Calculated properties

When the O vacancy paired with the O vacancy in rutile O2Ti [P42/mnm] is calculated with hybrid DFT (HSE06) (remark: sensitive to the host's soft mode; v_O–v_O(+4) may not be converged), the total magnetisation (charge state +4) is 0 μB.

We ran hybrid DFT (HSE06) on interstitial O paired with interstitial H in alpha-Al2O3 (remark: the host may rearrange around H_i–O_i(-3)) and found that its total magnetisation (charge state -3) is 0 μB.

We ran hybrid DFT (HSE06) on the Mo vacancy paired with Ti incorporated on the Mo sublattice in molybdenite (MoS2) [P63/mmc] (remark: another spin is within 0.1 eV) and found that its total magnetisation (charge state 0) is 0 μB and its total magnetisation (charge state -2) is 0 μB.

When Si incorporated on the Ga sublattice paired with Li incorporated on the Ga sublattice in monoclinic Ga2O3 is calculated with hybrid DFT (HSE06), the total magnetisation (charge state +1) is 2 μB, the total magnetisation (charge state 0) is 1 μB and the total magnetisation (charge state -1) is 0 μB.